Calculated properties

* Ti2Te (P63/mmc): BEEF-vdW unit cell volume (6 atoms) 121.5 Å³, volume per atom 20.25 Å³
* Er$_2$Mn$_2$Ga$_3$ (Pnma, #62): GGA-PBE unit cell volume 527.2 Å³, number of atoms in the cell 28
* pyrite-type GeN2 (Pa-3): PET-OMAD-S (machine-learned potential) unit cell volume 102.7 Å³, number of atoms in the cell 12, volume per atom 8.560 Å³
* Cs$_2$CaCl$_2$I$_2$ (I4/mmm, #139): r2SCAN+D4 conventional cell volume 567.9 Å³, number of formula units Z 2
* RuAl$_2$ (P4/mmm, #123): GGA-PBEsol volume of the conventional unit cell (3 atoms) 49.65 Å³
* MgZn$_2$Bi$_2$ (P-3m1, #164): PET-OMAD-S (machine-learned potential) unit cell volume (Z = 1) 124.4 Å³, volume per atom 24.88 Å³
* Ta$_6$VCr$_2$Co$_3$ (Immm, #71): r2SCAN+rVV10 (remark: doubtful) unit cell volume 347.7 Å³, number of formula units Z 2
* Ba$_2$CoP$_2$O$_8$ (C2/m, #12): PBE+U volume of the unit cell 431.9 Å³, number of formula units Z 2
* CsZnBr$_3$ (C2/m, #12): PET-MAD-S 1.6 (machine-learned potential) unit cell volume 725.1 Å³, number of atoms in the cell 20
* NaLiNb$_2$O$_6$ (R3, #146): GGA-PBE unit cell volume (hexagonal axes, 30 atoms) 370.6 Å³, volume per atom 12.35 Å³
* TlPdTe (Pnma): r²SCAN unit-cell volume 344.5 Å³, number of atoms in the cell 12
* Cd2SSe (P3m1): MACE-MPA-0 (machine-learned potential) volume of the conventional unit cell 113.0 Å³, number of formula units Z 1